Within r2SCAN meta-GGA, monoclinic BaMg2Si2O7 (C2/c) (300 K) is found to have a 90% quantile of the κ_L-weighted phonon frequency distribution for a 100 nm grain size of 362 cm-1. Within r2SCAN meta-GGA, rhombohedral AuScS2 (R-3m) (600 K) is found to have a 50% quantile of the κ_L-weighted phonon frequency distribution for a 100 nm grain size of 67 cm-1 and a 90% quantile of the κ_L-weighted phonon frequency distribution for a 100 nm grain size of 201 cm-1. Cr2VS4 (Cm) (at 600 K) was studied in r2SCAN meta-GGA, where its 50% quantile of the κ_L-weighted phonon frequency distribution for a 100 nm grain size equals 91 cm-1 and its 90% quantile of the κ_L-weighted phonon frequency distribution for a 100 nm grain size equals 175 cm-1. Within r2SCAN meta-GGA, rhombohedral KCrSe2 (R-3m) (600 K) is found to have a 50% quantile of the κ_L-weighted phonon frequency distribution for a 100 nm grain size of 89 cm-1 and a 90% quantile of the κ_L-weighted phonon frequency distribution for a 100 nm grain size of 148 cm-1. rhombohedral MnCr2SnO6 (R3) (300 K) was studied in r2SCAN+U, where its 50% quantile of the κ_L-weighted phonon frequency distribution for a 100 nm grain size equals 100 cm-1 and its 90% quantile of the κ_L-weighted phonon frequency distribution for a 100 nm grain size equals 234 cm-1. Within r2SCAN+rVV10, orthorhombic SiTe (Cmc21) (600 K) is found to have a 50% quantile of the κ_L-weighted phonon frequency distribution for a 100 nm grain size of 68 cm-1 and a 90% quantile of the κ_L-weighted phonon frequency distribution for a 100 nm grain size of 255 cm-1. Within r2SCAN+rVV10, monoclinic Ga2AlAsTe3 (Cm) (600 K) is found to have a 50% quantile of the κ_L-weighted phonon frequency distribution for a 100 nm grain size of 52 cm-1 and a 90% quantile of the κ_L-weighted phonon frequency distribution for a 100 nm grain size of 95 cm-1. Within r2SCAN meta-GGA, SnGe2O4 (P42/mbc) (at 600 K) is found to have a 50% quantile of the κ_L-weighted phonon frequency distribution for a 100 nm grain size of 53 cm-1 and a 90% quantile of the κ_L-weighted phonon frequency distribution for a 100 nm grain size of 190 cm-1. trigonal CsNp(PO4)2 (P-3) (300 K) was studied in r2SCAN meta-GGA, where its 50% quantile of the κ_L-weighted phonon frequency distribution for a 100 nm grain size equals 43 cm-1. monoclinic LiSr2SiO4F (P21/m) (300 K) was studied in r2SCAN meta-GGA, where its 50% quantile of the κ_L-weighted phonon frequency distribution for a 100 nm grain size equals 102 cm-1 and its 90% quantile of the κ_L-weighted phonon frequency distribution for a 100 nm grain size equals 366 cm-1. Within r2SCAN meta-GGA, orthorhombic GdScS3 (Pnma) (600 K) is found to have a 50% quantile of the κ_L-weighted phonon frequency distribution for a 100 nm grain size of 60 cm-1 and a 90% quantile of the κ_L-weighted phonon frequency distribution for a 100 nm grain size of 253 cm-1. monoclinic ordered SrTe0.75Se0.25 (P2/c) (600 K) was studied in r2SCAN+rVV10, where its 50% quantile of the κ_L-weighted phonon frequency distribution for a 100 nm grain size equals 53 cm-1 and its 90% quantile of the κ_L-weighted phonon frequency distribution for a 100 nm grain size equals 93 cm-1. Ag2Zn2TeO6 (C2/m) (at 300 K) was studied in r2SCAN meta-GGA, where its 50% quantile of the κ_L-weighted phonon frequency distribution for a 100 nm grain size equals 72 cm-1 and its 90% quantile of the κ_L-weighted phonon frequency distribution for a 100 nm grain size equals 187 cm-1. cubic DyNiSb (F-43m) (300 K) was studied in r2SCAN meta-GGA, where its 50% quantile of the κ_L-weighted phonon frequency distribution for a 100 nm grain size equals 87 cm-1 and its 90% quantile of the κ_L-weighted phonon frequency distribution for a 100 nm grain size equals 146 cm-1. Within r2SCAN+U, trigonal LaCrSeO6 (P-31c) (300 K) is found to have a 50% quantile of the κ_L-weighted phonon frequency distribution for a 100 nm grain size of 90 cm-1 and a 90% quantile of the κ_L-weighted phonon frequency distribution for a 100 nm grain size of 345 cm-1. monoclinic BaNb2O6 (C2/m) (300 K) was studied in r2SCAN meta-GGA, where its 50% quantile of the κ_L-weighted phonon frequency distribution for a 100 nm grain size equals 97 cm-1 and its 90% quantile of the κ_L-weighted phonon frequency distribution for a 100 nm grain size equals 515 cm-1. trigonal Ca3TeSe2 (P-3m1) (300 K) was studied in r2SCAN+rVV10, where its 50% quantile of the κ_L-weighted phonon frequency distribution for a 100 nm grain size equals 81 cm-1 and its 90% quantile of the κ_L-weighted phonon frequency distribution for a 100 nm grain size equals 161 cm-1. Within r2SCAN meta-GGA, monoclinic Sr3MgGe2O8 (C2/c) (300 K) is found to have a 50% quantile of the κ_L-weighted phonon frequency distribution for a 100 nm grain size of 69 cm-1 and a 90% quantile of the κ_L-weighted phonon frequency distribution for a 100 nm grain size of 346 cm-1. tetragonal Ba5Sm8Mn4O21 (I4/m) (600 K) was studied in r2SCAN+U, where its 50% quantile of the κ_L-weighted phonon frequency distribution for a 100 nm grain size equals 47 cm-1 and its 90% quantile of the κ_L-weighted phonon frequency distribution for a 100 nm grain size equals 298 cm-1. monoclinic YVF7 (P21/c) (300 K) was studied in r2SCAN+U, where its 50% quantile of the κ_L-weighted phonon frequency distribution for a 100 nm grain size equals 59 cm-1 and its 90% quantile of the κ_L-weighted phonon frequency distribution for a 100 nm grain size equals 482 cm-1. Within r2SCAN+rVV10, monoclinic Ba2ZnAsN (P21/m) (600 K) is found to have a 50% quantile of the κ_L-weighted phonon frequency distribution for a 100 nm grain size of 47 cm-1 and a 90% quantile of the κ_L-weighted phonon frequency distribution for a 100 nm grain size of 127 cm-1. monoclinic AgSe2O5 (C2/c) (300 K) was studied in r2SCAN+rVV10, where its 50% quantile of the κ_L-weighted phonon frequency distribution for a 100 nm grain size equals 45 cm-1 and its 90% quantile of the κ_L-weighted phonon frequency distribution for a 100 nm grain size equals 245 cm-1. tetragonal GdSF (P4/nmm) (300 K) was studied in r2SCAN meta-GGA, where its 50% quantile of the κ_L-weighted phonon frequency distribution for a 100 nm grain size equals 81 cm-1 and its 90% quantile of the κ_L-weighted phonon frequency distribution for a 100 nm grain size equals 233 cm-1. orthorhombic Na3B3O5(OH)2 (Pnma) (300 K) was studied in r2SCAN meta-GGA, where its 50% quantile of the κ_L-weighted phonon frequency distribution for a 100 nm grain size equals 67 cm-1 and its 90% quantile of the κ_L-weighted phonon frequency distribution for a 100 nm grain size equals 161 cm-1. orthorhombic SrCaZnSb2 (Cmc21) (600 K) was studied in r2SCAN+rVV10, where its 50% quantile of the κ_L-weighted phonon frequency distribution for a 100 nm grain size equals 52 cm-1 and its 90% quantile of the κ_L-weighted phonon frequency distribution for a 100 nm grain size equals 148 cm-1. trigonal P (P-3m1) (600 K) was studied in r2SCAN+rVV10, where its 50% quantile of the κ_L-weighted phonon frequency distribution for a 100 nm grain size equals 135 cm-1 and its 90% quantile of the κ_L-weighted phonon frequency distribution for a 100 nm grain size equals 196 cm-1. Within r2SCAN meta-GGA, tetragonal Mg2CoH5 (300 K) is found to have a 50% quantile of the κ_L-weighted phonon frequency distribution for a 100 nm grain size of 130 cm-1 and a 90% quantile of the κ_L-weighted phonon frequency distribution for a 100 nm grain size of 218 cm-1. Within r2SCAN+rVV10, triclinic Cs2Hg3Ge2S8 (P-1) (300 K) is found to have a 50% quantile of the κ_L-weighted phonon frequency distribution for a 100 nm grain size of 22 cm-1 and a 90% quantile of the κ_L-weighted phonon frequency distribution for a 100 nm grain size of 100 cm-1. Within r2SCAN+rVV10, monoclinic PtSeS (C2/m) (600 K) is found to have a 50% quantile of the κ_L-weighted phonon frequency distribution for a 100 nm grain size of 75 cm-1 and a 90% quantile of the κ_L-weighted phonon frequency distribution for a 100 nm grain size of 138 cm-1. Within r2SCAN+U, Sr3LaMnCrO8 (Amm2) (at 600 K) is found to have a 50% quantile of the κ_L-weighted phonon frequency distribution for a 100 nm grain size of 78 cm-1 and a 90% quantile of the κ_L-weighted phonon frequency distribution for a 100 nm grain size of 390 cm-1. monoclinic CsErP2O7 (P21/c) (300 K) was studied in r2SCAN meta-GGA, where its 90% quantile of the κ_L-weighted phonon frequency distribution for a 100 nm grain size equals 365 cm-1. monoclinic Cu4CoGe2S7 (C2) (300 K) was studied in r2SCAN meta-GGA, where its 50% quantile of the κ_L-weighted phonon frequency distribution for a 100 nm grain size equals 51 cm-1 and its 90% quantile of the κ_L-weighted phonon frequency distribution for a 100 nm grain size equals 94 cm-1.